First-principles data

Task: estimate the HSE06 result for GeSiB38As38 (P3).
Answer: heat of formation -0.09 eV per atom